DFT results

Task: estimate the PBEsol with the coupling to phonons result for rhombohedral GeInTe2 (#166).
Answer: Sommerfeld constant γ 7.82 mJ/(mol K²)